DFT results

Task: estimate the PBE result for tetragonal NdBi2O4Cl (P4/mmm) (remark: 4f moments left out).
Answer: magnetic moment per formula unit 0.00 μB

Task: estimate the r²SCAN result for orthorhombic MgIr5Al2B2 (Cmmm).
Answer: magnetic moment per formula unit 0.00 μB

Q: What does r²SCAN give for CsRb2FeF5 (P4/mbm) (remark: another spin order may be lower)?
A: The magnetic moment per formula unit is 4.00 μB.

Q: What does r²SCAN give for MgB2O4 (Cmce)?
A: The magnetic moment per formula unit is 0.00 μB.

Task: estimate the r2SCAN+SOC result for cubic Co7Sn (Fm-3m) (remark: another spin order may be lower).
Answer: magnetic moment per formula unit 11.77 μB

Task: estimate the PBEsol result for cubic Mo4GaTe4Se4 (F-43m) (remark: doubtful: the smearing may have much effect on the result).
Answer: magnetic moment per formula unit 0.69 μB

Q: What does PBEsol give for MnV3P2 (I4mm) (remark: another spin order may be lower)?
A: The magnetic moment per formula unit is 2.91 μB.

Q: What does r2SCAN+rVV10 give for guanajuatite (bismuth selenide)?
A: The magnetic moment per formula unit is 0.00 μB.